DFT results

## calcium zinc oxide CaZn₃O₄ [No. 8], Ni_Zn, site 2a at 0.24 0 0.89
r2SCAN with HSE06 band edges results
remark: further charges may be stable
ε(+1/0) − E_v: 1.60 eV
E_c − ε(+1/0): 1.42 eV

## indium aluminum antimonide InAl₃Sb₄ [No. 215], V_Al
DFT-HSE06 results
ε(−2/−3) − E_v: 0.88 eV
E_c − ε(−2/−3): 0.62 eV

## chalcopyrite copper gallium telluride, Mg_Ga
DFT-HSE06 results
ε(0/−1) − E_v: 0.03 eV
E_c − ε(0/−1): 1.37 eV

## silver bismuth oxide Ag₃BiO₃ [No. 80], Co_Bi, site 8b at 0.1 0.78 0.63
DD-RSH-CAM results
ε(0/−1) − E_v: 1.30 eV
E_c − ε(0/−1): 1.68 eV
ε(−1/−4) − E_v: 2.74 eV
E_c − ε(−1/−4): 0.23 eV

## hafnium oxide [No. 29], Cᵢ
DFT-HSE06 results
remark: further charges may be stable
ε(+4/+2) − E_v: 2.59 eV
E_c − ε(+4/+2): 3.50 eV
ε(+2/+1) − E_v: 3.25 eV
E_c − ε(+2/+1): 2.84 eV
ε(+1/0) − E_v: 3.35 eV
E_c − ε(+1/0): 2.73 eV

## AgIr(SO₄)₂ [No. 12], C_O, site 8j at 0.02 0.26 0.29
DFT-HSE06 results
ε(+1/0) − E_v: 0.43 eV
E_c − ε(+1/0): 3.20 eV
ε(0/−1) − E_v: 2.22 eV
E_c − ε(0/−1): 1.41 eV

## dibarium silicide [No. 62], N_Si
r2SCAN with HSE06 band edges results
remark: further charges may be stable
ε(+1/0) − E_v: 0.30 eV
E_c − ε(+1/0): 0.00 eV

## antifluorite sodium sulfide [No. 225], Naᵢ
r2SCAN with HSE06 band edges results
ε(+1/0) − E_v: 3.42 eV
E_c − ε(+1/0): 0.11 eV

## spinel Y₂MgS₄ [No. 227], Zr_Y
DD-RSH-CAM results
remark: further charges may be stable
ε(+1/0) − E_v: 2.90 eV
E_c − ε(+1/0): 0.55 eV

## barium trimolybdate [No. 14], Ta_Mo, site 4e at 0.33 0.65 0.63
DFT-HSE06 results
ε(+2/+1) − E_v: 1.14 eV
E_c − ε(+2/+1): 2.62 eV
ε(+1/−1) − E_v: 1.53 eV
E_c − ε(+1/−1): 2.23 eV

## silver zinc gallium sulfide AgZnGaS₃ [No. 8], V_Ag
DD-RSH-CAM results
remark: further charges may be stable
ε(+1/−1) − E_v: 0.45 eV
E_c − ε(+1/−1): 2.01 eV

## Bi₄(P₂Se₆)₃ [No. 2], As_Se, site 2i at 0.39 0.83 0.93
r2SCAN+rVV10 with HSE06 band edges results
ε(+1/0) − E_v: 0.58 eV
E_c − ε(+1/0): 1.46 eV
ε(0/−1) − E_v: 0.66 eV
E_c − ε(0/−1): 1.38 eV

## Zn₂SnSiAs₄ [No. 82], Sn_Zn, site 2a at 0 0 0
r2SCAN with HSE06 band edges results
ε(+2/+1) − E_v: 1.13 eV
E_c − ε(+2/+1): 0.24 eV
ε(+1/0) − E_v: 1.24 eV
E_c − ε(+1/0): 0.12 eV

## InAsSe3 [Cmc21], Se on In's site
r2SCAN+rVV10 with HSE06 band edges results
remark: further charges may be stable
ε(+1/−1) − E_v: 0.67 eV
E_c − ε(+1/−1): 0.55 eV

## Ruddlesden-Popper Ba₂ZrO₄, Oᵢ
DFT-HSE06 results
remark: further charges may be stable
ε(0/−2) − E_v: 2.56 eV
E_c − ε(0/−2): 2.04 eV

## mercury zinc sulfide HgZnS₂ [No. 8], Hgᵢ
r2SCAN with HSE06 band edges results
remark: further charges may be stable
ε(+2/+1) − E_v: 1.49 eV
E_c − ε(+2/+1): 0.03 eV
ε(+1/0) − E_v: 1.51 eV
E_c − ε(+1/0): 0.01 eV